Na4Mn3CrSe8 (#166) was studied in r²SCAN, where its site moments (Mn) equals 4.01 μB and its site moments (Cr) equals 2.94 μB.
Sr3YbMn2O8 (#38) was studied in r²SCAN+U, where its site moments (Yb) equals -0.66 μB.
Within r²SCAN, HfMn2 (#166) is found to have a site moments (Hf) of -0.43 μB.
HfTi3Mn2 (P4/mmm) was studied in r²SCAN, where its site moments (Hf) equals 0.09 μB and its site moments (Mn) equals 2.79 μB.
PbPa2F11 (#72) was studied in r²SCAN, where its site moments (Pa) equals 0.40 μB.
Within r²SCAN+U, Tl2PbNpCl8 (P2/m) is found to have a site moments (Np) of 2.86 μB.
Within r²SCAN+rVV10, BaMn4Se8 (R-3m) is found to have a site moments (Ba) of 0.03 μB.
CsCdRuCl6 (#5) was studied in r²SCAN+rVV10, where its site moments (Ru) equals 0.73 μB.
Zr4Co3Ni (#25) was studied in r²SCAN, where its site moments (Ni) equals -0.04 μB.
Within r²SCAN, CeOs2Si2 (#139) is found to have a site moments (Ce) of 0.80 μB.
Within r²SCAN, YHf2Fe9 (#166) is found to have a site moments (Y) of -0.34 μB and a site moments (Hf) of -0.64 μB.
Tl2BaMnCl6 (#14) was studied in r²SCAN+U+rVV10, where its site moments (Mn) equals 4.50 μB.
Fe2NiPd (P4/mmm) was studied in r²SCAN, where its site moments (Fe) equals 3.10 μB, its site moments (Ni) equals 0.86 μB and its site moments (Pd) equals 0.33 μB.
Within r²SCAN, Hf3Fe8Sn (R3m) is found to have a site moments (Sn) of -0.04 μB.
Ba2BePuS5 (#36) was studied in r²SCAN+rVV10, where its site moments (Pu) equals 4.01 μB.
Within r²SCAN+rVV10, Rb2CaUSe4 (#10) is found to have a site moments (U) of 2.01 μB.
Within r²SCAN, ScHfFe4 (#216) is found to have a site moments (Sc) of -0.64 μB, a site moments (Hf) of -0.71 μB and a site moments (Fe) of 2.48 μB.
Cr3SnS8 (R-3m) was studied in r²SCAN, where its site moments (Cr) equals 2.50 μB and its site moments (Sn) equals 0.05 μB.
MnRhGe (P-62m) was studied in r²SCAN, where its site moments (Mn) equals 3.91 μB and its site moments (Rh) equals 0.24 μB.
Rb3Ac3PuO8 (#166) was studied in r²SCAN, where its site moments (Pu) equals 3.59 μB.
Within r²SCAN+rVV10, C22H22CuN8O4 (P-1) is found to have a site moments (Cu) of 0.65 μB.
Within r²SCAN, NbNi15Cu4 (#123) is found to have a site moments (Nb) of -0.06 μB.
TaNi4Rh (#216) was studied in r²SCAN, where its site moments (Ta) equals -0.10 μB, its site moments (Ni) equals 0.39 μB and its site moments (Rh) equals 0.40 μB.
B2 zirconium cobalt (#221) was studied in r²SCAN, where its site moments (Zr) equals -0.22 μB and its site moments (Co) equals 1.50 μB.